K1 Mn2 O3 (Cmc2₁, orthorhombic) / r2SCAN+U / magnetic moment: 9.0 μB per formula unit
half-Heusler MnNiSb (F-43m) / r²SCAN / net magnetic moment: 4.06 μB/formula unit
Co1 F6 Ga1 K1 (P312, trigonal) / BEEF-vdW (remark: another spin order may be lower) / total spin moment per formula unit: 3.00 μB
Lu2 Se1 (P6₃/mmc, hexagonal) / GGA-PBEsol (remark: the magnetic order is undecided) / total magnetic moment: 0.89 μB/formula unit